Computed values

When NiAs-type TiAs in P63/mmc, hexagonal ([11-20], [1-100] shear strain component = +4.5%) is calculated with PBEsol+DMFT, the Sommerfeld coefficient γ is 5.230 mJ/(mol K²).
When TaCo3Al2 in P4/mmm, tetragonal is calculated with PBEsol+DMFT, the Sommerfeld coefficient γ is 8.604 mJ/(mol K²).
We ran PBEsol+DMFT on Nb2RuNi in P4/mmm, tetragonal (in the unit cell of W2RuNi) and found that its Sommerfeld coefficient γ is 9.032 mJ/(mol K²).
When NbV2C2 in R-3m, rhombohedral is calculated with PBEsol+DMFT, the Sommerfeld coefficient γ is 7.530 mJ/(mol K²).
In experiments on Ni (Fm-3m), the Sommerfeld coefficient is 7.3 mJ/(mol K²) (calorimetry). When Ni is calculated with PBEsol+DMFT, the Sommerfeld coefficient γ is 21.97 mJ/(mol K²).
We ran PBEsol+DMFT on RhIn3 in P42/mnm, tetragonal (at 8 GPa) and found that its Sommerfeld coefficient γ is 1.776 mJ/(mol K²).
We ran PBEsol+DMFT on Al4NbC5 in I4/m, tetragonal and found that its Sommerfeld coefficient γ is 13.56 mJ/(mol K²).
When Ti8Fe6IrRh in I4/mmm, tetragonal is calculated with PBEsol+DMFT, the Sommerfeld coefficient γ is 40.82 mJ/(mol K²).
We ran PBEsol+DMFT on Ti2Ir2Co2CdGa in P-4m2 (on the lattice of Ti2Ir2Co2ZnGa) and found that its Sommerfeld coefficient γ is 28.552 mJ/(mol K²).
We ran PBEsol+DMFT on Co3AuSn2 in P-3m1 and found that its Sommerfeld coefficient γ is 32.208 mJ/(mol K²).
When Co2PtNi3 in Amm2 is calculated with PBEsol+DMFT, the Sommerfeld coefficient γ is 131.46 mJ/(mol K²).
When V3CoN2 in P63/mmc, hexagonal is calculated with PBEsol+DMFT, the Sommerfeld coefficient γ is 20.952 mJ/(mol K²).